Calculated properties

PBE run on BaEr2NiO5 (Immm) finished: volume of the conventional unit cell (Z = 2) = 244.4 Å³, volume per atom = 13.58 Å³
r2SCAN+D3(BJ) run on Li2HgTe2 (lithium mercury telluride) (I4/mmm) finished: volume of the conventional unit cell = 294.8 Å³, number of formula units Z = 2, volume per atom = 29.48 Å³
r2SCAN run on Cs2Pt4SeS5 (Cm) finished: volume of the conventional unit cell = 634.9 Å³, number of formula units Z = 2, volume per atom = 26.46 Å³
PBEsol run on Ge3C (P-4m2) finished: volume of the conventional unit cell = 134.9 Å³, number of formula units Z = 2
r2SCAN run on USi3 (uranium silicide) (Pm-3m) finished: volume of the conventional unit cell = 64.32 Å³, number of atoms in the cell = 4
PBEsol run on Pb2Si3 (C2/m) finished: volume of the conventional unit cell (20 atoms) = 534.4 Å³, volume per atom = 26.72 Å³
PBE+D3 run on Ca5(PO4)3F (P63/m) finished: volume of the conventional unit cell (42 atoms) = 524.6 Å³
r2SCAN+rVV10 run on BaGdCuSeS2 (Cmcm) finished: volume of the conventional unit cell (Z = 4) = 586.1 Å³